DFT results

Formula  Space group  System  Functional  Remark  Result
hexagonal La2O3  P-3m1, no. 164  F–vacancy defect pair (F(O)–V(La))  PBE0  F_O–v_La can rearrange into a lower defect; a level of F_O(0) may be missing  complex binding energy ((F(O)-V(La))³⁻ from F(O)⁰ + V(La)³⁻, positive means attraction) 0.43 eV
InGaZnO4  P2/m, no. 10  Al–Zn defect pair (Al(Ga)–Zn(Ga)), ordered alloy phase  hybrid DFT (HSE06)  -  complex binding energy (p-type limit, EF = Ev, positive means attraction) 0.07 eV; complex binding energy (EF = Ev + Eg/2, positive means attraction) 0.04 eV; complex binding energy (n-type limit, EF = Ec, positive means attraction) 0.04 eV; complex binding energy (neutral pair from neutral constituents, positive means attraction) 0.12 eV
monoclinic ZrO2  P21/c  Mg on Zr's site next to N on O's site  DFT (r2SCAN)  Mg_Zr–N_O(+5) has rearranged away from the named sites; Mg_Zr–N_O(+5) may not be converged  complex binding energy ((Mg(Zr)-N(O))⁵⁺ from Mg(Zr)⁰ + N(O)⁵⁺, positive means attraction) 2.97 eV
bixbyite In2O3  -  Mg–Sn defect pair (Mg(In)–Sn(In))  hybrid DFT (HSE06)  the host may rearrange around Mg_In(+1)  complex binding energy (Fermi level at the host's own trapped hole's level, positive means attraction) -0.08 eV
HfZrO4  Pc  vacancy of Zr next to interstitial H, an ordered alloy  DFT (r2SCAN)  v_Zr–H_i(-5) may not be converged; v_Zr can rearrange into a lower defect  complex binding energy ((V(Zr)-H(i))⁵⁻ from V(Zr)⁴⁻ + H(i)⁻, positive means attraction) 0.15 eV
rutile GeO2  P42/mnm, no. 136  As–H defect pair (As(Ge)–H(i))  DFT (r2SCAN)  -  complex binding energy ((As(Ge)-H(i))²⁺ from As(Ge)⁺ + H(i)⁺, positive means attraction) -0.37 eV; complex binding energy ((As(Ge)-H(i))⁰ from As(Ge)⁻ + H(i)⁺, positive means attraction) 0.83 eV
α-Al2O3  R-3c  Cl on O's site next to Ge on Al's site  hybrid DFT (HSE06)  -  complex binding energy (p-type limit, EF = Ev, positive means attraction) -0.59 eV; complex binding energy (EF = Ev + Eg/2, positive means attraction) -0.59 eV; complex binding energy (neutral pair from neutral constituents, positive means attraction) 4.03 eV
monoclinic HfO2  P21/c, no. 14  C–Nb defect pair (C(O)–Nb(Hf))  DFT (r2SCAN)  -  complex binding energy ((C(O)-Nb(Hf))⁴⁺ from C(O)³⁺ + Nb(Hf)⁺, positive means attraction) -0.26 eV; complex binding energy ((C(O)-Nb(Hf))³⁺ from C(O)²⁺ + Nb(Hf)⁺, positive means attraction) 0.31 eV; complex binding energy ((C(O)-Nb(Hf))²⁺ from C(O)⁺ + Nb(Hf)⁺, positive means attraction) 0.72 eV; complex binding energy ((C(O)-Nb(Hf))⁻ from C(O)²⁻ + Nb(Hf)⁺, positive means attraction) 1.66 eV; complex binding energy ((C(O)-Nb(Hf))²⁻ from C(O)²⁻ + Nb(Hf)⁰, positive means attraction) 0.54 eV; complex binding energy ((C(O)-Nb(Hf))³⁻ from C(O)²⁻ + Nb(Hf)⁻, positive means attraction) -0.39 eV
C-type Y2O3  -  Al–O defect pair (Al(Y)–O(i))  PBE0  -  complex binding energy ((Al(Y)-O(i))²⁺ from Al(Y)⁺ + O(i)⁺, positive means attraction) 1.20 eV; complex binding energy ((Al(Y)-O(i))⁰ from Al(Y)⁰ + O(i)⁰, positive means attraction) 0.81 eV; complex binding energy ((Al(Y)-O(i))²⁻ from Al(Y)⁰ + O(i)²⁻, positive means attraction) 0.19 eV
diamond-cubic Ge  -  F–H defect pair (F(i)–H(i))  DFT (r2SCAN)  -  complex binding energy ((F(i)-H(i))⁰ from F(i)⁻ + H(i)⁺, positive means attraction) 0.84 eV
4H-SiC  -  Cl–P defect pair (Cl(C)–P(Si))  hybrid DFT (HSE06)  -  complex binding energy (EF = Ev + Eg/2, positive means attraction) 0.19 eV; complex binding energy (n-type limit, EF = Ec, positive means attraction) 1.57 eV; complex binding energy (neutral pair from neutral constituents, positive means attraction) 1.88 eV
wurtzite AlN  P63mc, no. 186  Hf–O defect pair (Hf(Al)–O(N))  DFT (r2SCAN)  -  complex binding energy ((Hf(Al)-O(N))²⁺ from Hf(Al)⁺ + O(N)⁺, positive means attraction) -0.62 eV; complex binding energy ((Hf(Al)-O(N))⁺ from Hf(Al)⁰ + O(N)⁺, positive means attraction) 0.32 eV; complex binding energy ((Hf(Al)-O(N))⁰ from Hf(Al)⁰ + O(N)⁰, positive means attraction) 1.26 eV; complex binding energy ((Hf(Al)-O(N))⁻ from Hf(Al)⁰ + O(N)⁻, positive means attraction) 1.52 eV; complex binding energy ((Hf(Al)-O(N))²⁻ from Hf(Al)⁻ + O(N)⁻, positive means attraction) 1.67 eV
α-quartz SiO2  P3221  Ge on Si's site next to Ge on Si's site  hybrid DFT (HSE06)  Ge_Si–Ge_Si(-2) has rearranged away from the named sites; some electrons of Ge_Si–Ge_Si(-2) may be the host's own; the host may rearrange around Ge_Si–Ge_Si(-2)  complex binding energy ((Ge(Si)-Ge(Si))²⁻ from Ge(Si)⁻ + Ge(Si)⁻, positive means attraction) 0.39 eV
cassiterite (SnO2)  -  Ga–Sb defect pair (Ga(Sn)–Sb(Sn))  DFT (r2SCAN)  -  complex binding energy ((Ga(Sn)-Sb(Sn))⁰ from Ga(Sn)⁻ + Sb(Sn)⁺, positive means attraction) 0.46 eV
wurtzite GaN  P63mc, no. 186  As–Li defect pair (As(N)–Li(i))  hybrid DFT (HSE06)  -  complex binding energy ((As(N)-Li(i))²⁺ from As(N)⁺ + Li(i)⁺, positive means attraction) -0.10 eV; complex binding energy ((As(N)-Li(i))⁺ from As(N)⁰ + Li(i)⁺, positive means attraction) 0.29 eV
diamond cubic Si  Fd-3m  In on Si's site next to interstitial Si  hybrid DFT (HSE06)  -  complex binding energy (p-type limit, EF = Ev, positive means attraction) 1.28 eV; complex binding energy (EF = Ev + Eg/2, positive means attraction) 1.42 eV; complex binding energy (n-type limit, EF = Ec, positive means attraction) 0.41 eV; complex binding energy (neutral pair from neutral constituents, positive means attraction) 1.46 eV